First-principles data

When AgCaTeI in R-3m, no. 166 is calculated with HSE06+D3, the cell volume (hexagonal axes, Z = 6) is 788.7 Å³ and the volume per atom is 32.86 Å³.